Simulation summary

At the PBEsol level, In1 N1 Sr2 (Cmcm, No. 63) (wavelength: 1064, thickness: 10) shows a b* component in CIE L*a*b* color space of 1, a C* of 6, a total solar absorptance of a smooth, flat surface of 52 %, a visible light transmittance of a film 10 nm thick of 32 %, a hyperbolic bandwidth of 0.95 eV and an absolute reflectance anisotropy between polarizations at 1064 nm of 45 points.